Computed values

Electrons in the conduction band of S₅Ta₃ (P1) was studied in r2SCAN with spin–orbit coupling (remark: The undoped crystal's own electrons and holes change the coefficient by 10 μV/K or more up to 10²⁰ per cm³ at 300 K, up to 10²¹ at 600 K and up to 10²¹ at 900 K, and the second set's often at heavier doping and lower temperature too. Those values, of which some even have their sign reversed, hang on the overlap, and on giving electrons and holes the same relaxation time. r2SCAN can close a real gap. HSE06 gives these bands no gap), where its highest power factor normalised by the relaxation time at 300 K equals 5.1 ×10¹⁰ W/(m K² s), its highest power factor normalised by the relaxation time at 600 K equals 6.8 ×10¹⁰ W/(m K² s) and its highest power factor normalised by the relaxation time at 900 K equals 3.6 ×10¹⁰ W/(m K² s). Within r2SCAN, C₂CsLaO₆ (C2/c) is found to have a stiffness coefficient c46 of -1.1 GPa. Within r2SCAN, N₃NbSc₂ (Pnma) is found to have a color coordinate L* of 75, a CIE a* of 14, a colour coordinate b* of 54 and a colour coordinate C* (CIELAB) of 56. Within HISS, HgPb₃S₂Se₂ (R3m) (remark: without LO-TO splitting) is found to have a highest-frequency Γ mode without LO–TO splitting of 238 cm-1. Within r2SCAN+rVV10, 1L PtS₂ contacted by Re(0001) is found to have an unrelaxed work of separation W_sep of 1.89 J/m^2, an interface distance d of 2.22 angstrom, a contact work function of 5.21 eV and a vacuum-level shift ΔE_vac upon sheet adsorption of 0.120 eV. Ba2CaGa3Sn4 (P-4m2) was studied in r2SCAN, where its reflectivity for light of wavelength 450 nm equals 54 %, its reflectivity for light of wavelength 550 nm equals 56 %, its reflectivity for light of wavelength 633 nm equals 57 % and its reflectivity for light of wavelength 650 nm equals 57 %. Within r2SCAN+rVV10, Bi₂InLa (P4/mmm) is found to have a principal component of the electric field gradient at the lanthanum site of 1.34 ×10²¹ V/m², an EFG asymmetry parameter η at the La site of 0.00, a modulus of the lanthanum nuclear quadrupole coupling e²Qq/h of 6.66 MHz, a highest-frequency La NQR line of 1.43 MHz, a principal component of the electric field gradient at the indium site of -13.0 ×10²¹ V/m² and an EFG asymmetry parameter η at the In site of 0.00. Within r2SCAN+SOC, Rh₅Sb₃ (Cmmm) is found to have a ΔEf of -0.23 eV/atom.